DFT results

We ran MS-B86bl on the Ag-Al compound Ag4Al5 (P-1, #2) and found that its density of electronic states g(E) within roughly 0.2 eV on either side of the Fermi level is 0.289 states/eV per atom.